Formula  Symmetry  Case  Theory  Optical absorption coefficient α at 589 nm [per μm]  Maximum theoretical power conversion efficiency (PCE) of a solar absorber layer 500 nm thick [%]  ε_∞ (IPA)
sodium sulfide (Na2S3)  No. 15  gap: HSE06, wavelength: 589, thickness: 500  r2SCAN+rVV10 with independent particles and HSE06's gap  0.00  6.2  4.35